Calculated properties

crystal	symmetry	method	result
Pd8C	Fm-3m	r²SCAN	unit cell volume 510.8 Å³; number of formula units Z 4; volume per atom 14.19 Å³
NbRhNi2	P4/mmm	HSE	unit cell volume 51.01 Å³; number of formula units Z 1
C2SiGe3	Imm2	r²SCAN	volume of the unit cell 184.5 Å³; number of formula units Z 2
VRu3	C2/m	r²SCAN	unit cell volume (16 atoms) 216.3 Å³; volume per atom 13.52 Å³
ZrVW2N2	Amm2	GGA-PBEsol	unit cell volume (Z = 2) 150.3 Å³; volume per atom 12.52 Å³
Ag2PbBiI	P3m1	r2SCAN+rVV10	unit cell volume 153.8 Å³; number of atoms in the cell 5; volume per atom 30.76 Å³
ordered Ba0.75Ca0.25	Fm-3m	rMS-RPBEl	unit cell volume (16 atoms) 990.2 Å³
Re3Pd5	Pmm2	GGA-PBEsol	volume of the conventional unit cell (Z = 1) 115.0 Å³
KLiS	P6_3/mmc	PET-OMat-S (machine-learned potential)	conventional cell volume 139.2 Å³; number of atoms in the cell 6
PdNi4AlP	P4/mmm	r2SCAN+rVV10	unit cell volume (Z = 1) 82.48 Å³
SnSi4C3Ge2	I-4m2	GGA-PBE	unit-cell volume 313.4 Å³; number of atoms in the cell 20
CaMg2VO4	R-3m	r2SCAN+U	cell volume (hexagonal axes) 253.2 Å³; number of atoms in the cell 24
La3C2I	P-3m1	PET-OMAD-S (machine-learned potential)	cell volume V 145.9 Å³; number of atoms in the cell 6
TaNb2Ir	P4_2/mmc	r²SCAN	cell volume (Z = 2) 136.3 Å³
MgGeAs2O8	C2/m	r²SCAN	conventional cell volume 270.5 Å³; number of formula units Z 2
Ru4PtNi3	P4/mmm	GGA-PBEsol	unit cell volume 99.96 Å³; number of atoms in the cell 8
NbAs	I4_1md	GGA-PBEsol	unit cell volume (Z = 4) 137.2 Å³; volume per atom 17.15 Å³
SnO2	P42/nmc	r²SCAN	volume of the conventional unit cell 68.61 Å³; number of atoms in the cell 6; volume per atom 11.43 Å³
Ca4Pd3Sb8	P-4m2	r2SCAN+rVV10	volume of the conventional unit cell (15 atoms) 383.6 Å³
SnSSe	P2/m	r2SCAN+D3(BJ)-ATM	cell volume (Z = 2) 149.7 Å³
ordered CdS0.5Se0.5	Pm	PET-MAD-S 1.6 (machine-learned potential)	unit cell volume 432.2 Å³; number of atoms in the cell 16
MgIn3	Pm-3m	r²SCAN	unit cell volume 97.16 Å³; number of atoms in the cell 4
MnBeZn2O4	I-42m	CAM-B3LYP	cell volume V 170.5 Å³; number of atoms in the cell 16
TaVSi2As2	P4mm	r²SCAN	volume of the conventional unit cell 91.07 Å³; number of formula units Z 1